Q: What does DFT (r2SCAN) give for Mg4Sb2O9 in P-3c1?
A: The atomic volume is 11 Å^3/atom.